Within DFT (r2SCAN), C14 Fe₂Ti is found to have an intraband plasma frequency of 3.01 eV, a root-mean-square Fermi velocity of 3.10 ×10⁵ m/s, a ρ0 × λ of 18.0 ×10⁻¹⁶ Ω m², a lowest Drude plasma frequency of 2.77 eV, a maximum Drude plasma frequency of 3.43 eV and a ρ × λ (best axis) of 13.5 ×10⁻¹⁶ Ω m².
the monoclinic hafnium vanadium carbide Hf₂V₂C₃ (201) surface in C2/m, monoclinic was studied in DFT (r2SCAN), where its E_vac − EF equals 3.8 eV.
Within hybrid DFT (HSE06), Ti6FeGa2 in P-62m is found to have a D(E) averaged from about 0.2 eV below to about 0.2 eV above EF of 0.798 states/eV per atom.
Within DFT (r2SCAN), monoclinic strontium zinc fluoride Sr₂Zn₃F₁₀ in C2/m, monoclinic is found to have an electron m* (∥ b) of 0.50 m0, an electron mass 11° off the ab-plane normal of 0.52 m0 and a me* at 11° from a of 0.54 m0.
Within DFT (LDA), rhombohedral LaHBrI in R3m, rhombohedral is found to have a formation energy from the elements of -1.8 eV atom⁻¹.
tetragonal strontium copper gallium germanide Sr₂Cu₃GaGe₄ in P4̄m2, tetragonal was studied in DFT (r2SCAN), where its interband part of Im ε(ω) at a photon energy of 0.5 eV equals 57, its interband part of Im ε(ω) at a photon energy of 0.75 eV equals 27, its interband part of Im ε(ω) at a photon energy of 1 eV equals 16, its interband part of Im ε(ω) at a photon energy of 1.25 eV equals 12, its interband part of Im ε(ω) at a photon energy of 1.5 eV equals 11 and its interband part of Im ε(ω) at a photon energy of 2 eV equals 13.
rhombohedral Sn₂S₃O₁₂ in R3̄, rhombohedral was studied in DFT (r2SCAN), where its ab-plane effective electron mass equals 3.2 m0 and its me*[001] equals 34 m0.
tetragonal MnCa₂O₃Cl in P4/nmm, tetragonal was studied in r2SCAN+U+rVV10, where its ab-plane effective electron mass equals 0.83 m0.
Within DFT (r2SCAN), tetragonal MgRhSn₄ intermetallic in I4/mcm, tetragonal is found to have a density of 7.46 g/cm³, an energy above the lowest-energy combination of other phases of 59 meV/atom, a crystal binding energy relative to isolated atoms of 3.58 eV atom⁻¹ and an electronic density of states at the Fermi level N(EF) of 0.45 per eV per atom.
Within r2SCAN+rVV10, rhombohedral magnesium scandium tantalum oxide Mg₂ScTaO₆ in R3, rhombohedral is found to have a mean atomic volume of 11 Å³ per atom.
triclinic GaInZnSeS₃ in P1, triclinic was studied in DFT (r2SCAN), where its zz component of the Zn electric-field-gradient tensor in its principal axis system equals 0.79 ×10²¹ V/m², its ηQ(Zn) equals 0.23, its magnitude of e²qQ/h at the Zn site equals 2.33 MHz, its highest NQR transition frequency for Zn equals 0.690 MHz, its zz component of the In electric-field-gradient tensor in its principal axis system equals -1.58 ×10²¹ V/m² and its ηQ(In) equals 0.86.
Within DFT (r2SCAN), Ca3Pt7Zn2 in R-3m is found to have a shortest Pt–Zn bond length of 2.56 angstrom, a shortest Pt–Pt bond length of 2.70 angstrom, a shortest Ca–Pt bond length of 3.13 angstrom and a shortest Ca–Zn bond length of 3.15 angstrom.
hexagonal HoAuSn intermetallic in P6₃mc, hexagonal was studied in hybrid DFT (HSE06) (remark: 4f levels left out), where its theoretical energy gap equals 0.0 eV.
Within DFT (r2SCAN), simmonsite (AlLiNa₂F₆) (absolute temperature 300 K) is found to have a lattice contribution to the thermal conductivity along a within one grain of size 100 nm of 1.9 W/m·K, a κL ∥ b (within one 100 nm grain) of 1.9 W/m·K and a lattice thermal conductivity along the c axis within a single 100 nm grain of 2.0 W/m·K.
a Ba(110) coating on BaO(001) was studied in r2SCAN+rVV10 (remark: this method failed a lab check: a work of adhesion's change between two substrates), where its interfacial cleavage energy equals 0.55 J m⁻², its work of adhesion (capped at twice the metal surface energy) equals 0.55 J m⁻² and its contact angle equals 68 °.
Within HSE06 with spin–orbit coupling, electrons in TiNb3O6 in R-3 is found to have a thermopower at 300 K for a doping level of 1e+18 cm⁻³ of -694 uV/K, a thermopower at 300 K for a doping level of 1e+19 cm⁻³ of -496 uV/K, a thermopower at 300 K for a doping level of 1e+20 cm⁻³ of -300 uV/K and a thermopower at 300 K for a doping level of 1e+21 cm⁻³ of -119 uV/K.